According to PBE+D3(BJ), WMo3S8 [#44] ((010) biaxial strain, ε∥ = +2%, ε⊥ = 0) has a harmonic mean of the directional hole effective masses of 0.645 mₑ, a strain energy of 11.56 meV per atom and a mean biaxial stress (tension positive) of 5.384 GPa.

According to PBE+D3(BJ), a sheet of ZrSe2 [P63/mmc] (3 layers) has a cleavage energy Ecl of 0.45 J/m2.

At the r2SCAN meta-GGA level, Na5Li2Hg [#123] (element: O) shows an average binding energy Eb of O in the voids of the host lattice of 3.72 eV/atom and a volume increase of the O-filled structure relative to the unfilled host of -13.4 %.

At the r²SCAN+U+rVV10 level, CuVBr4 [#63] shows a theoretical lowest direct bandgap of 0.16 eV.

At the r²SCAN+rVV10 level, RaPdO2 [#63] shows a volume per atom of 18.3 Å³ per atom.

At the r²SCAN+rVV10 level, BaAu2(SO4)4 [I422] shows a ρ_calc of 4.20 g cm⁻³, an E_compound − E_competing phases of 21 meV per atom and a cohesive energy Ec of 4.32 eV/atom.

According to VASP (PBEsol with hybrid band edges), GeSi alloy (Si fraction: 40%, dopant: Ga, doping level: 10^20/cm³, growth temperature: 900 °C) has a log10 of the free hole concentration p in cm⁻³ of 20.00, a log10 of the solubility limit in cm⁻³ of 20.35 and a thermodynamic supersaturation of -0.194 eV.

According to r2SCAN meta-GGA, Li2MnFe2O5 [#5] has a ρ_calc of 3.87 g cm⁻³, an E_compound − E_competing phases of 26 meV per atom and a cohesive energy Ec of 4.90 eV/atom.

According to our DFT code (r²SCAN), hexagonal 4H-SiC with Al at a doping level of 10^20.2 cm⁻³ (growth conditions: 2200 °C, anion share 1) has a log10 of the free hole concentration p in cm⁻³ of 19.77, an acceptor ionisation energy of 0.160 eV, a common logarithm of the compensating charge per cubic centimetre of 15.72 and a thermodynamic supersaturation of -0.480 eV.

According to r2SCAN meta-GGA, LiLa2FeO6 [R-3] has a theoretical lowest direct bandgap of 1.50 eV.

According to DFT (PBE), Mg10Si2Sb2Te3 [#5] has a ρ_calc of 3.14 g cm⁻³, an E_compound − E_competing phases of 45 meV per atom and a cohesive energy Ec of 2.60 eV/atom.

At the r²SCAN+rVV10 level, TlVMo3S8 [#187] shows a ρ_calc of 4.68 g cm⁻³, an E_compound − E_competing phases of 18 meV per atom and a cohesive energy Ec of 4.80 eV/atom.